DFT results

Al1 O6 Ti1 Y2 [P4/mmm, No. 123]; SevenNet-l3i5 (machine-learned potential); unit cell volume (10 atoms) 110.1 Å³
Ge7 Si1 Sn2 [Cm, No. 8]; BEEF-vdW; unit cell volume 524.5 Å³; number of formula units Z 2
Li6 Mo1 N4 [P42/nmc, No. 137]; r2SCAN; unit cell volume (Z = 2) 214.7 Å³
Cu2ZnGeSe4 [I-4]; r2SCAN; unit cell volume 348.3 Å³; number of formula units Z 2
Ti4TaAg3 [P4/mmm]; PBEsol; cell volume V (Z = 1) 132.9 Å³
S4 Sc2 Sr1 [Pnma, No. 62]; r2SCAN+rVV10; unit cell volume 601.2 Å³; number of formula units Z 4
Al1 In2 P1 Sb2 [I-4m2, No. 119]; r2SCAN; unit cell volume (12 atoms) 359.6 Å³
Cu4 Ge2 Hg1 S2 Se6 Zn1 [Cm, No. 8]; GAM; volume of the unit cell (32 atoms) 760.9 Å³
F4 H1 Li5 [R-3m, No. 166]; r2SCAN; cell volume (hexagonal axes) 239.4 Å³; number of atoms in the cell 30
Pd5 Th1 [P-62m, No. 189]; r2SCAN; unit cell volume (6 atoms) 104.5 Å³; volume per atom 17.41 Å³
Ag1 Au3 Ga4 O8 [R-3m, No. 166]; HSE06; cell volume V (hexagonal axes) 578.4 Å³; number of formula units Z 3
NaZnSb (sodium zinc antimonide) [P4/nmm, No. 129]; PBEsol; unit cell volume (Z = 2) 143.0 Å³
Ir1 Ni1 W6 [Pm-3, No. 200]; OFR2; volume of the conventional unit cell 120.2 Å³; number of formula units Z 1; volume per atom 15.02 Å³
Ba3 Hf1 O7 Sn1 [I4mm, No. 107]; PBEsol; unit cell volume 372.9 Å³; number of atoms in the cell 24; volume per atom 15.54 Å³
Bi1 Hf1 Pd1 [P-62m, No. 189]; AM05; volume of the conventional unit cell 185.4 Å³; number of formula units Z 3; volume per atom 20.60 Å³
Ag1 Bi2 Na1 P4 Se12 [P1, No. 1]; PBE; unit cell volume (20 atoms) 563.4 Å³
beta-tungsten monoboride; r2SCAN; volume of the conventional unit cell 82.76 Å³; number of formula units Z 4
K2Cd2F2BrCl3 [Pm]; HSE06; cell volume V (10 atoms) 279.0 Å³
Mg1 Rh2 [P63/mmc, No. 194]; r2SCAN; volume of the unit cell (Z = 4) 188.4 Å³
Br2 Cs1 I1 Pb1 [Amm2, No. 38]; PBEsol; unit cell volume 430.5 Å³; number of formula units Z 2
Ge1 Se4 Ta2 [C2/m, No. 12]; PET-OMat-S (machine-learned potential); volume of the conventional unit cell 305.9 Å³; number of atoms in the cell 14
rock-salt PbSe [Fm-3m]; LDA; volume of the conventional unit cell (Z = 4) 219.6 Å³; volume per atom 27.45 Å³
Ge1 Mg6 Si1 Sn1 [Imm2, No. 44]; PET-OMat-S (machine-learned potential); cell volume V 417.2 Å³; number of formula units Z 2
HgS (mercury(II) sulfide) [Pnma, No. 62]; PET-OMat-S+D3(BJ) (machine-learned potential); unit-cell volume 195.1 Å³; number of atoms in the cell 8; volume per atom 24.39 Å³